First-principles data

CaPdF₄ (space group I4/mcm, no. 140), holes in the valence band
functional: r2SCAN + SOC
remark: The undoped crystal's own electrons and holes change the coefficient by 10 μV/K or more up to 10¹⁹ per cm³ at 900 K, and the second set's often at heavier doping and lower temperature too. Those values, of which some even have their sign reversed, hang on the gap, and on giving electrons and holes the same relaxation time. r2SCAN usually makes a gap too narrow. HSE06 gives these bands a gap of 3.42 eV; The holes are so heavy that they may hop rather than move in bands, which the calculation assumes
Seebeck coefficient at 300 K and a carrier concentration of 1e+18 cm⁻³: 811 μV K⁻¹
Seebeck coefficient at 300 K and a carrier concentration of 1e+19 cm⁻³: 612 μV K⁻¹
Seebeck coefficient at 300 K and a carrier concentration of 1e+20 cm⁻³: 414 μV K⁻¹
Seebeck coefficient at 300 K and a carrier concentration of 1e+21 cm⁻³: 219 μV K⁻¹

Al₄GeO₈ (space group C2/m, no. 12), holes in the valence band
functional: r2SCAN + SOC
remark: The holes are so heavy that they may hop rather than move in bands, which the calculation assumes
Seebeck coefficient at 300 K and a carrier concentration of 1e+18 cm⁻³: 714 μV K⁻¹
Seebeck coefficient at 300 K and a carrier concentration of 1e+19 cm⁻³: 516 μV K⁻¹
Seebeck coefficient at 300 K and a carrier concentration of 1e+20 cm⁻³: 317 μV K⁻¹
Seebeck coefficient at 300 K and a carrier concentration of 1e+21 cm⁻³: 124 μV K⁻¹